Simulation summary

Calculations on tetragonal SnPt<sub>12</sub>Mn<sub>3</sub> in P4/mmm with r²SCAN yield a net magnetic moment of 0.88 μB per atom.

Calculations on amorphous Si2Ta2O9 on 4H-SiC with r²SCAN (remark: a learned potential made the glass) yield an insulator density of 4.570 g/cm³ and an insulator's optical permittivity of 2.940.

Calculations on orthorhombic AlAg<sub>2</sub>Ca<sub>6</sub> in Immm with r²SCAN yield a mean Bader charge (Ca) of 1.19 e, a mean Bader charge (Ag) of -2.28 e and a mean Bader charge (Al) of -2.60 e.

Calculations on holes in GaVO4 in C2/m with HSE06 + SOC yield a Seebeck coefficient at 300 K (doping 1e+18 per cm³) of 716 μV/K, a Seebeck coefficient at 300 K (doping 1e+19 per cm³) of 518 μV/K, a Seebeck coefficient at 300 K (doping 1e+20 per cm³) of 323 μV/K and a Seebeck coefficient at 300 K (doping 1e+21 per cm³) of 146 μV/K.

With r2SCAN+rVV10, we obtain for orthorhombic VPd<sub>2</sub>Te<sub>6</sub> in Pnnm a states at the Fermi level per eV per atom of its element (Pd 4d) of 0.21, a states at the Fermi level per eV per atom of its element (V 3d) of 0.76, a states at the Fermi level per eV per atom of its element (Te 5s) of 0.024 and a states at the Fermi level per eV per atom of its element (Te 5p) of 0.37.

With r²SCAN, we obtain for Nb3Ni3C in Fd-3m a density of 8.56 g/cm³, an energy above competing phases of 87 meV/atom, a cohesive energy of 6.17 eV/atom and a states at Fermi level of 0.90 per eV per atom.

Calculations on monoclinic SnSiGe<sub>4</sub>N<sub>8</sub> in Pm with r²SCAN (remark: doubtful: two programs disagree under PBEsol) yield a formation energy of -0.21 eV per atom.

With r²SCAN, we obtain for Ag2Ga3Sn in Cmcm a colour CIELAB (L*) of 92, a colour CIELAB (a*) of 0.00, a colour CIELAB (b*) of 1 and a colour CIELAB (C*) of 2.

With r²SCAN, we obtain for tetragonal SnTiAs in P4/nmm a wavelength (dip in reflectance) of 570 nm and a reflectance (dip in reflectance) of 49 %.

With r²SCAN, we obtain for orthorhombic Zr<sub>4</sub>CO in Pnc2 a plasma energy (a) of 2.5 eV, a plasma energy (b) of 1.9 eV and a plasma energy (c) of 2.1 eV.

With HSE06 + SOC, we obtain for conduction-band electrons in trigonal ZnCdTe<sub>2</sub> in P3m1 a Seebeck coefficient at 600 K (doping 1e+18 per cm³) of -310 μV/K, a Seebeck coefficient at 600 K (doping 1e+19 per cm³) of -137 μV/K and a Seebeck coefficient at 600 K (doping 1e+20 per cm³) of -45 μV/K.

Calculations on tetragonal IrMnTi<sub>4</sub> in P4/mmm with r²SCAN yield a nearest neighbours (Ti–Mn) of 2.61 Å and a nearest neighbours (Ti–Ir) of 2.68 Å.

Calculations on monoclinic InBiS<sub>2</sub> in P2<sub>1</sub>/m with r2SCAN+rVV10 yield a permittivity at 633 nm (ε1) of 14 and a permittivity at 633 nm (ε2) of 4.5.

With r2SCAN+rVV10, we obtain for rhombohedral Ba<sub>2</sub>SbI in R-3m an elastic constant (C11) of 45.2 GPa, an elastic constant (C12) of 14.1 GPa, an elastic constant (C13) of 16.9 GPa, an elastic constant (C33) of 29.5 GPa, an elastic constant (C44) of 17.4 GPa and an elastic constant (C14) of 6.2 GPa.

Calculations on HfIn2 in Pnma with r²SCAN yield an interband ε2 (3 eV) of 23 and an interband ε2 (5 eV) of 11.

With PET-OMat-S (machine-learned potential), we obtain for monoclinic Sc<sub>2</sub>Zr<sub>4</sub>C<sub>3</sub> in C2/m a formation energy of -0.60 eV per atom.

With HISS, we obtain for AuSn2 in Fm-3m a calculated band gap of 0.00 eV. As measured, AuSn2 (Pbca) has a band gap of 0 eV (a metal, no gap).

With r2SCAN+U, we obtain for CaFeTi2O6 in P42/nmc an effective density of valence states at 300 K of 2.9e+20 per cm³, a distance to the next valence band of its spin of 0.00 eV and a distance to the valence top of the other spin of 0.40 eV.

Calculations on Hf4SbAs2P in P-6m2 with r²SCAN yield a volume of 20.3 Å³ per atom.

With r2SCAN+rVV10, we obtain for amorphous Hf<sub>0.54</sub>Y<sub>0.46</sub>O<sub>1.77</sub> (remark: a learned potential made the glass; this method failed its lab check; its conductivities tend to be low) a Allen-Feldman thermal conductivity (600 K) of 0.998 W/(m K).

Calculations on BaSrPdSi in R3m with r2SCAN+rVV10 yield a layer spacing in the crystal of 8.52 Å and a shortest contact between layers of 5.01 Å.

With r²SCAN, we obtain for o-HfO<sub>2</sub> in Pca2<sub>1</sub> a specific heat at 300 K of 0.272 J/(g K).

With r2SCAN+D3(BJ), we obtain for BiSbSeTe2 in P2/m (+1.5% uniaxial strain along [010], other dimensions held) a mean distance to the nearest neighbour of 3.005 Å, a shortest distance from Bi to its first shell of neighbours of 3.049 Å and a longest distance from Bi to its first shell of neighbours of 3.072 Å.

With GGA-PBEsol, we obtain for monoclinic SnLiCsBr<sub>4</sub>Cl<sub>2</sub> in C2 a mean electron effective mass of 0.85 electron masses.